{"formula": "CsLiY2S4", "sg": "Cmcm, #63", "xc": "r2SCAN+rVV10 shifted to the HSE06 gap", "refractive index n (λ → ∞)": 2.23, "electronic contribution to the dielectric constant": 4.99, "RI at 589 nm": 2.34, "long-wavelength refractive-index anisotropy": 0.039, "Δn at 589 nm": 0.052, "Abbe no.": 15}
{"formula": "BaPd4Zn8", "sg": "I4/mmm, #139", "xc": "r2SCAN", "width of the hyperbolic frequency range [eV]": 0.00, "average imaginary part of the interband relative permittivity (800–2500 nm)": 39}
{"formula": "SrTiAsF", "sg": "P4/nmm, #129", "xc": "r2SCAN", "Sr-4d N(EF) per eV per Sr atom": 0.069, "Ti-3d N(EF) per eV per Ti atom": 0.66, "As-4s N(EF) per eV per As atom": 0.004, "As-4p N(EF) per eV per As atom": 0.022, "F-2p N(EF) per eV per F atom": 0.002}
{"formula": "ordered Cd0.5Zn0.5Te(01-18) surface", "sg": "R3m, #160", "case": "CdZnTe-terminated, with Te beneath, from the bulk band edges", "xc": "HSE06", "surface ionization potential (IP) [eV]": 5.50}
{"formula": "Mg3Pt2", "sg": "C2/m, #12", "xc": "r2SCAN", "minimum magnesium–platinum bond distance d_min [Å]": 2.64, "smallest magnesium–magnesium separation d_min [Å]": 2.78}
{"formula": "V9Cr3Ni4", "sg": "P-42m, #111", "xc": "PBEsol", "bulk modulus K [GPa]": 214}
{"formula": "Pd3Tl2SeS", "sg": "R3m, #160", "xc": "HSE06", "cell volume per atom [Å³/atom]": 20.6}
{"formula": "NaSr3NbO6", "sg": "R-3c, #167", "case": "mobile holes (h⁺)", "xc": "HSE06 with spin–orbit coupling", "maximum S²σ/τ at 300 K [×10¹⁰ W/(m K² s)]": 14, "maximum S²σ/τ at 600 K [×10¹⁰ W/(m K² s)]": 19, "maximum S²σ/τ at 900 K [×10¹⁰ W/(m K² s)]": 20}
{"formula": "Sr4Mg3F14", "sg": "P-62m", "case": "holes", "xc": "HSE06 with spin–orbit coupling", "remark": "The holes are so heavy that they may hop rather than move in bands, which the calculation assumes", "thermoelectric power (TEP) at 900 K with doping of 1e+18 per cubic centimetre [μV/K]": 895, "thermoelectric power (TEP) at 900 K with doping of 1e+19 per cubic centimetre [μV/K]": 697, "thermoelectric power (TEP) at 900 K with doping of 1e+20 per cubic centimetre [μV/K]": 499, "thermoelectric power (TEP) at 900 K with doping of 1e+21 per cubic centimetre [μV/K]": 302}
{"formula": "Ti2VGeSi5", "sg": "C2, #5", "xc": "PET-MAD-S 1.6 (machine-learned potential)", "cell volume per atom [Å³/atom]": 13.7}
{"formula": "Ca3Mg7Zn4", "sg": "C2/m", "xc": "r2SCAN", "minimum magnesium–zinc bond distance d_min [Å]": 2.79, "minimum calcium–zinc bond distance d_min [Å]": 3.15}
{"formula": "ordered Hg0.25Mg0.75O", "sg": "P-4m2, #115", "xc": "r2SCAN-L", "calculated bandgap energy [eV]": 0.98}
{"formula": "HgP2", "sg": "P4_32_12, #96", "case": "missing Hg atom, in the growth that favours it most", "xc": "r2SCAN with HSE06 band edges", "remark": "further charges may be stable", "energy of defect formation with the Fermi level at the gap centre [eV]": 0.97}
{"formula": "Ba2MgMoO6", "sg": "Fm-3m", "case": "K on Ba's site", "xc": "r2SCAN with HSE06 band edges", "PL FWHM (300 K, electron capture, initial charge 0) [eV]": 0.66}
{"formula": "Ba2AlGe2", "sg": "Ibam, #72", "xc": "r2SCAN", "interband contribution to ε2 at 0.5 eV": 16, "interband contribution to ε2 at 0.75 eV": 6.4, "interband contribution to ε2 at 1 eV": 4.9, "interband contribution to ε2 at 1.25 eV": 6.2, "interband contribution to ε2 at 1.5 eV": 6.6, "interband contribution to ε2 at 2 eV": 12}
{"formula": "KCuO2", "sg": "Cmcm", "case": "(100) surface, ending in KCuO2 over KCuO2", "xc": "r2SCAN", "occupied surface-state energy relative to the VBM [eV]": 0.58, "average surface stress (fxx + fyy)/2 (positive in tension) [N/m]": -0.2}
{"formula": "B3N2P", "sg": "C222, #21", "case": "at 1.5 GPa", "xc": "r2SCAN", "lowest zone-center optical phonon frequency (negative if imaginary) [cm⁻¹]": 371.7, "average lattice thermal conductivity at 300 K [W/(m K)]": 89.42, "average κL at 300 K (isotopically pure) [W/(m K)]": 94.95}
{"formula": "Pd12NiSn3", "sg": "P4/mmm, #123", "xc": "r2SCAN", "remark": "doubtful: the average over energy may be far from the value at the Fermi level itself, and can even change the other way", "density of states within about 0.4 eV of the Fermi energy [states/eV per atom]": 0.797}
{"formula": "TaRuCoGa", "sg": "F-43m, #216", "case": "+2% biaxial strain in the (111) plane, other dimensions held", "xc": "HSE06", "net magnetization [μB/atom]": 0.25}
{"formula": "C10H7Cu3I2N2S", "sg": "C2/m, #12", "xc": "r2SCAN+rVV10", "ΔEf [eV per atom]": -0.01}
{"formula": "LaMg2Sb2", "sg": "P-3m1, #164", "xc": "r2SCAN+rVV10", "Wulff shape elongation": 1, "equilibrium crystal shape (ECS) flatness": 1.049, "relative area of the most exposed facet family in the Wulff construction [%]": 33, "weighted surface energy γ̄ (Wulff shape) [J/m²]": 0.68, "E_f of a 5 nm nanoparticle [eV per atom]": -0.699, "sphericity Ψ of the equilibrium particle shape": 0.94}
{"formula": "Sc3PTe", "sg": "P2_1/m, #11", "xc": "r2SCAN", "Vzz(P) [×10²¹ V/m²]": 1.81, "asymmetry parameter of the electric field gradient at P": 0.34, "Vzz(Te) [×10²¹ V/m²]": 11.2, "asymmetry parameter of the electric field gradient at Te": 0.33}
{"formula": "V/In2AsP(001)", "xc": "r2SCAN", "interface energy per unit area [J/m²]": -0.228}
{"formula": "Ba2CuAlF9", "sg": "P21", "xc": "r2SCAN", "effective density of states for holes at T = 300 K [per cm³]": 5.5e+20, "spacing between the uppermost valence band and the next one of like spin [eV]": 0.00, "splitting between the highest spin-up and highest spin-down valence states [eV]": 0.69}